Formula & Space group & Method & Cell volume [Å³] & Number of formula units Z \\
\hline
InCoIrTi & F-43m, No. 216 & r2SCAN & 241.5 & 4 \\